Simulation summary

1. HfOsB2 (Pnma): DFT-r2SCAN unit cell volume (16 atoms) 181.8 Å³, volume per atom 11.36 Å³
2. indium monoselenide (Pnnm): DFT-r2SCAN cell volume V 221.5 Å³, number of atoms in the cell 8, volume per atom 27.68 Å³
3. BaIr2O5 (P-1): DFT-r2SCAN unit cell volume (32 atoms) 489.9 Å³, volume per atom 15.31 Å³
4. Y2InGaS6 (P-6m2): DFT (LDA) volume of the conventional unit cell (10 atoms) 226.9 Å³
5. Sc3Pd2Au (P4/mmm): DFT-PBEsol volume of the conventional unit cell (6 atoms) 107.6 Å³
6. Pb2SnGe (P-4m2): WC cell volume V 138.4 Å³, number of atoms in the cell 4
7. CsHgBr3 (C2/c): r2SCAN+rVV10 unit cell volume 2158 Å³, number of formula units Z 12
8. Sr2PtTeO6 (C2/m): PET-OMAD-S (machine-learned potential) volume of the unit cell 280.9 Å³, number of atoms in the cell 20
9. Li3CrF6 (R3): r2SCAN+U unit-cell volume (hexagonal axes, Z = 3) 290.7 Å³, volume per atom 9.690 Å³
10. TiIrP (F-43m): DFT-r2SCAN volume of the conventional unit cell 192.1 Å³, number of atoms in the cell 12
11. Ta3TiC4 (Pmmm): DFT-PBE conventional cell volume 87.93 Å³, number of formula units Z 1
12. In6TeS5 (Cm): r2SCAN+D3(BJ) volume of the conventional unit cell 680.9 Å³, number of atoms in the cell 24, volume per atom 28.37 Å³
13. RaAgSF (P4/nmm): MS-PBEl cell volume (8 atoms) 181.5 Å³, volume per atom 22.69 Å³
14. MgSbF5 (Immm): DFT-HSE06 conventional cell volume (Z = 2) 208.5 Å³
15. RuSi4P4 (P1): DFT-r2SCAN unit-cell volume 151.4 Å³, number of formula units Z 1
16. ytterbium monotelluride (Fm-3m): DFT-PBEsol conventional cell volume (Z = 4) 233.6 Å³, volume per atom 29.20 Å³